Simulation summary

| compound | space group | system | functional | remark | result |
|---|---|---|---|---|---|
| Sr4CaYCu4Ga2O14 | C2 | - | r²SCAN | - | main component Vzz of the EFG tensor at Ga -9.16 ×10²¹ V/m²; gallium electric field gradient (EFG) asymmetry parameter 0.30; Ga quadrupolar coupling constant CQ (absolute value) 37.9 MHz; highest zero-field quadrupole resonance frequency of the Ga nuclei 19.2 MHz |
| Sm2Te3 | Pnma | - | r2SCAN+rVV10 | - | effective mass of holes in the c direction 0.37 m_0; a-axis hole effective mass 0.56 m_0; b-axis hole effective mass 1.6 m_0 |
| alpha-ZrI2 | P2_1/m | vacant iodine site, site 2e at 0.1 0.25 0.11, in the growth that favours it most | r2SCAN+rVV10 with HSE06 band edges | - | formation energy in the 0 charge state with the Fermi level at the valence band maximum 1.56 eV |
| CaLaNb2O6 | R32 | - | PBEsol | - | lowest zone-centre optic mode frequency (negative when imaginary) -56.91 1/cm |
| Bi2NiAlO6 | R3 | - | r2SCAN+U | - | E_above_hull 89 meV per atom; ρ_calc 8.47 g cm⁻³; DFT+SOC formation energy -1.628 eV per atom |
| Sr3BiAs | Pmmn | free holes | HSE06 + SOC | - | peak thermoelectric power factor per relaxation time at 600 K for a thermopower magnitude of 100 μV/K or more 8.5 ×10¹⁰ W/(m K² s) |
| ZnInGaO4 | R3m | hydrogen interstitial defect | the study of a defect in DD-RSH-CAM (with r2SCAN's lattice and size correction) | - | E_f(H_i⁺) at the VBM (DD-RSH-CAM, relative to H2 gas) -2.87 eV |
| TiGeO4 | P2_1/c | substitutional antimony impurity at the germanium site | DD-RSH-CAM | further charges may be stable | charge-state transition level (0/+) referenced to the VBM 3.37 eV |